Calculated properties

[r2SCAN] infinite-layer SrCuO2 [P4/mmm], neutral Cu vacancy, Cu-rich: E_f (unrelaxed) = 2.89 eV, total magnetic moment change ΔM = 0.4 Bohr magnetons
[r2SCAN] TiTaInC [P-6m2, no. 187]: average Bader volume of Ti = 10.1 Å^3, average Bader volume of Ta = 14.7 Å^3, average Bader volume of In = 23.5 Å^3, average Bader volume of C = 12.3 Å^3
[r2SCAN] TaNi4Ir [F-43m, no. 216]: magnetization = 0.27 T, spin polarization at E_F = -19 %
[PBEsol] MgZn3Se2Te2 [P3m1]: calculated bandgap = 0.4 eV
[rSCAN] Ta3B2 [P4/mbm, no. 127], biaxially strained by -4.5% in the (110) plane, cell otherwise fixed: calculated bandgap = 0.0 eV
[r2SCAN with independent particles and r2SCANh's gap, at 1550 nm] Mg2Sn2AsP3 [C2, no. 5], gap: own, wavelength: 1550, thickness: 500: refractive index at 1550 nm (for photon energies below the direct gap) = 2.89, birefringence at 1550 nm (if below the direct band gap) = 0.042
[r2SCAN] LiReN2 [P63/mmc, no. 194]: E_f = -0.7 eV/atom
[r2SCAN] strontium orthogermanate [P21/c, no. 14]: cell volume per atom = 15 Å3/atom
[r2SCAN] LiErW2O8 [P2/c, no. 13], 300 K: median free path of the heat carriers = 4.0 nm, median heat-carrier speed = 1.9 km s⁻¹, median lifetime of heat-carrying phonons = 2.3 ps
[r2SCANh] Cs4TlZr7Ti4Nb7O42 [P1, no. 1]: calculated bandgap = 4.6 eV
[r2SCAN+U] Ba4Mn3O10 [Cmce, no. 64]: shear modulus G = 57 GPa, Young's modulus (Y) = 145 GPa
[HSE06] Na2ZnPtO4 [P2/c, no. 13]: calculated bandgap = 3.6 eV
[r2SCAN+rVV10] germanium arsenide [R3m, no. 160], 600 K: median group speed of heat-carrying modes in the direction of poorest heat conduction = 1.2 km s⁻¹, median τ_ph (heat carriers, lowest-κ direction) = 78 ps
[r2SCAN+rVV10 with HSE06 band edges] Ti (0001)/MoSSe monolayer (S side down) contact (remark: the sheet didn't stay whole; this method failed a lab check: a barrier's change between two contacts, against spectra): Schottky barrier height for electrons = 0.757 eV, Schottky barrier height for holes = 1.19 eV
[r2SCAN] Ho7Co6Sn23 [P-3m1, no. 164]: PDOS(E_F) of holmium 5d orbitals per eV per atom of Ho = 0.25, PDOS(E_F) of cobalt 3d orbitals per eV per atom of Co = 0.53, PDOS(E_F) of tin 5s orbitals per eV per atom of Sn = 0.033, PDOS(E_F) of tin 5p orbitals per eV per atom of Sn = 0.14
[r2SCAN+rVV10] InGa2As3 [Cc]: average frequency weighted by the In partial VDOS = 126 cm-1, average frequency weighted by the Ga partial VDOS = 173 cm-1, average frequency weighted by the As partial VDOS = 183 cm-1
[r2SCAN+rVV10] CuPt-ordered In2AsP [R3m]: B/G = 2.09, longitudinal wave speed c_L = 4.53 km s⁻¹, shear wave velocity = 2.44 km s⁻¹, average sound speed v_avg = 2.73 km s⁻¹, Debye temperature (Θ_D) = 272 K, minimum phonon thermal conductivity = 0.59 W m-1 K-1
[r2SCAN+DMFT at 600 K with a fixed double counting, paramagnetic] Ti6PtAu [Pm-3, no. 200]: DMFT gap in the paramagnetic phase = 0.0 eV, DFT+DMFT mass enhancement factor = 1.20, instantaneous local moment (DFT+DMFT) = 1.62 Bohr magnetons
[PET-OMat-S (machine-learned potential)] CoPt2Si3 [P21/m, no. 11]: Debye temperature from elastic wave velocities = 347.1 K
[r2SCAN+rVV10] hexagonal Mg (0001) on a hexagonal NbSi2 (0001) substrate: work of separation = 1.98 J m-2, minimum interfacial distance = 2.63 angstrom, Φ(Mg) − Φ(NbSi2) = -0.280 eV
[r2SCAN with spin–orbit coupling] K3OAt [Pm-3m, no. 221]: valence-band spin-orbit splitting Δ_SO = 0.047 eV, valence-band spin-splitting energy = 0.00 meV, spin-splitting parameter α of the valence band = 0.00 eV Å, spin splitting Δ_CB = 0.00 meV, conduction band spin splitting parameter α_c = 0.00 eV Å
[r2SCAN] non-crystalline In-Sn-Zn-O (cation ratio In:Sn:Zn = 66:17:17) (remark: a learned potential made the glass): zero-frequency dielectric constant = 16.225
[HSE06] BaLaNiO4 [I4mm, no. 107]: calculated bandgap = 0.0 eV
[PBEsol] Mn2ZnO6 [P-31m, no. 162], (11-20) surface plane, d_slab = 9.6 Å: work function φ = 6.5 eV
[r2SCAN] Ta3WMo2 [P4/mmm, no. 123]: wavelength of the reflectance dip = 490 nm, reflectance at the dip minimum = 47 %
[r2SCAN] TiTaFe2 [P4/mmm, no. 123]: L* = 78, CIE a* = 1, b* coordinate in CIELAB colour space = 1, chroma C* = 1
[r2SCAN] Ca2Cu2Al3 [C2/m]: average Ca Bader charge = 1.32 e, average Cu Bader charge = -1.92 e, average Al Bader charge = 0.41 e
[LDA] Mg2RuGa3 [R-3m, no. 166], -1% (0001) biaxial strain: N(E) within ~0.2 eV of E_F = 0.382 states/eV per atom
[PET-OMAD-S (machine-learned potential)] SrSe2 [C2/c, no. 15]: polycrystalline shear modulus in the Voigt-Reuss-Hill approximation = 13.12 GPa, isotropic Young's modulus in the Voigt–Reuss–Hill (VRH) scheme = 35.13 GPa, Poisson's ratio from the Hill-averaged bulk and shear moduli = 0.339, polycrystalline longitudinal elastic wave velocity v_l = 3.326 km s⁻¹, transverse wave speed c_T in a polycrystalline solid = 1.641 km s⁻¹, Debye temperature from elastic wave velocities = 180.8 K
[r2SCAN+rVV10] zinc hexafluoroarsenate [P-1, no. 2]: average frequency weighted by the Zn partial VDOS = 179 cm-1, average frequency weighted by the As partial VDOS = 347 cm-1, average frequency weighted by the F partial VDOS = 360 cm-1
[r2SCAN] Sr2ZnTe2F2 [P-4m2, no. 115]: bulk modulus B_0 = 50 GPa
[DD-RSH-CAM] HgZnS2 [P-4m2, no. 115], v_{S} (remark: further charges may be stable): (0/2+) defect level above the top of the valence band = 1.03 eV, (0/2+) defect level below the bottom of the conduction band = 0.89 eV